Within r²SCAN+rVV10, cubic ScPt3(100) deposited on orthorhombic BaTiO3(100) (remark: this method failed a lab check: work of separation) is found to have a work of separation per unit area of 2.24 J/m^2.

Within r²SCAN+rVV10, CsCl-type HoHg(110) deposited on orthorhombic YSi(001) is found to have a work of separation per unit area of 2.11 J/m^2, a shortest interatomic distance across the interface of 2.77 Å and a contact potential of 0.59 eV.

Within r²SCAN+rVV10, fcc Rh(110) deposited on orthorhombic AlInN2(100) [wurtzite (11-20)] (remark: this method failed a lab check: work of separation) is found to have a work of separation per unit area of 2.64 J/m^2.

P-3m1 SrMg2As2(0001) on F-43m ZnSe(111)A, fit 2 was studied in r²SCAN+rVV10, where its work of separation per unit area equals 0.941 J/m^2, its shortest interatomic distance across the interface equals 2.55 Å and its interface dipole (ID) equals -0.641 eV.

Within r²SCAN+rVV10, Fm-3m Pb(100) on Cm AlGa3N4(010) [wurtzite (11-20)] (remark: this method failed a lab check: work of separation) is found to have a work of separation per unit area of 0.87 J/m^2.

fcc Pt(111) deposited on β-TeO3(11-20), lattice match 2 was studied in r²SCAN+rVV10 (remark: this method failed a lab check: work of separation), where its work of separation per unit area equals 2.09 J/m^2.

cubic InP(110) deposited on tetragonal ZnSnP2(110) was studied in r²SCAN+rVV10, where its work of separation per unit interface area equals 1.80 J/m^2, its shortest interatomic distance across the interface equals 2.34 Å and its interfacial dipole step Δ_dip equals -0.14 eV.

Pb(111)/Pd2Si(11−21) (Fe2P type) was studied in r²SCAN+rVV10, where its interface separation energy equals 1.49 J/m^2, its effective work of adhesion min(W_sep, 2γ_metal) equals 0.93 J/m^2, its contact angle equals 0 degrees and its film–substrate separation equals 2.13 Å.

Within r²SCAN+rVV10, rhombohedral CaMgC2O6(10-14) deposited on γ-AgI(111)A, lattice match 2 is found to have a work of separation per unit area of 0.395 J/m^2, a shortest interatomic distance across the interface of 2.47 Å and an interface dipole (ID) of -0.564 eV.

Within r²SCAN+rVV10, Ni(001)/YPO4(100) (zircon type) (remark: this method failed a lab check: a work of adhesion's change between two substrates) is found to have an interface separation energy of 0.90 J/m^2, an effective work of adhesion min(W_sep, 2γ_metal) of 0.90 J/m^2 and a contact angle of 134 degrees.

Within r²SCAN+rVV10, Im-3m Nb(110) on Pbam Ti9Se2(010) is found to have a work of separation per unit area of 3.08 J/m^2, a shortest interatomic distance across the interface of 2.56 Å and a contact potential of 0.607 eV.

Within r²SCAN+rVV10, cubic Cu3NbSe4(100) deposited on cubic BaSnO3(100) is found to have a work of separation per unit area of 0.803 J/m^2, a shortest interatomic distance across the interface of 2.00 Å and an interface dipole (ID) of 0.282 eV.

cubic InSb(110) deposited on monoclinic Bi2In4S9(001) was studied in r²SCAN+rVV10, where its work of separation per unit area equals 0.50 J/m^2, its shortest interatomic distance across the interface equals 2.48 Å and its interface dipole (ID) equals -0.55 eV.

layered LiNbO2(0001) deposited on orthorhombic FeP2(001) was studied in r²SCAN+rVV10, where its work of separation per unit area equals 1.06 J/m^2, its shortest interatomic distance across the interface equals 2.37 Å and its interface dipole (ID) equals -3.09 eV.

Fm-3m DyH2(111) on P4/nmm CaHCl(001) was studied in r²SCAN+rVV10 (remark: this method failed a lab check: work of separation), where its work of separation per unit area equals 0.263 J/m^2.

F-43m NbFeSb(100) on Cmc21 Sr2Nb2O7(010) was studied in r²SCAN+rVV10, where its work of separation per unit area equals 1.36 J/m^2 and its shortest interatomic distance across the interface equals 1.95 Å.